DFT results

| compound | symmetry | case | method | remark | result | measured |
|---|---|---|---|---|---|---|
| orthorhombic ZrGeTe4(010)/tetragonal AgYTe2(100) interface | - | - | r2SCAN+rVV10 with HSE06 band edges | - | valence offset (film less substrate) 1.09 eV; conduction offset (film less substrate) 0.29 eV | - |
| Pt on GaN(0001) | - | - | r2SCAN | - | interface energy -0.52 J/m² | - |
| B1 HfC | - | - | HSE06+D3 | - | energy of formation -1.1 eV per atom | formation enthalpy = -226 kJ/mol (298 K) |
| CdBe2Se3 | Fdd2 | Se_Cd, defect formation energy minimized over growth conditions | r2SCAN with HSE06 band edges | further charges may be stable | formation energy with Fermi level in mid gap 1.62 eV | - |
| La4InTe3 | I4/mmm | - | r2SCAN | - | density of states within about 0.2 eV of the Fermi level 0.398 states/eV per atom | - |
| Mg4PtSi2 | R-3m | - | r2SCAN+SOC | doubtful: it includes the strain energy of another functional's geometry | energy of formation -0.3 eV per atom | - |
| Fr5CuO2Te | P4/mmm | -2% biaxial strain in the (110) plane | HSE06 | - | lowest optical phonon at the zone centre (negative if imaginary) 24.84 cm⁻¹ | - |
| Mn3Rh4Zn | Pmmm | - | r2SCAN | - | net moment 0.0 μB per atom | - |
| Tb7NiI12 | R-3 | - | r2SCAN+rVV10 | - | net moment without 4f moments 0.00 μB per formula unit | - |
| Y4InC2Bi | P-6m2 | - | r2SCAN | metallic, and in good metals electrons carry most of the heat | bulk over shear modulus 1.67; longitudinal sound speed 4.73 km/s; transverse sound speed 2.73 km/s; mean sound speed 3.03 km/s; Debye temperature 317 K; minimum lattice thermal conductivity 0.70 W/(m K) | - |
| 3C-SiC | - | Ca_Si | DD-RSH-CAM | - | transition level above valence band (+2/+1) 0.36 eV; transition level below conduction band (+2/+1) 2.10 eV; transition level above valence band (+1/0) 0.99 eV; transition level below conduction band (+1/0) 1.47 eV; transition level above valence band (0/-1) 1.49 eV; transition level below conduction band (0/-1) 0.96 eV | - |
| MnFeGaO4 | Imma | calculated at 600 K | r2SCAN+U | - | median free path (heat carriers) 52 nm; median speed (heat carriers) 3.7 km/s; median lifetime (heat carriers) 12 ps | - |
| CuAlGeSe4 | I-4 | (110)-oriented surface, top layer half a plane of AlSe2, then Se, from the bulk band edges | HSE06 | - | surface electron affinity 4.2 eV | - |
| GaN | - | (B_Ga–O_N) defect complex | HSE06 | - | binding energy (positive if they attract) (B_Ga(0) + O_N(+1) → B_Ga–O_N(+1)) 0.53 eV | - |
| La2Ag | I4/mmm | - | r2SCAN | - | permittivity at 633 nm (ε1) -9.3; permittivity at 633 nm (ε2) 20 | - |
| LaAuGe3 | I4mm | - | r2SCAN | - | energy of formation -0.5 eV per atom | - |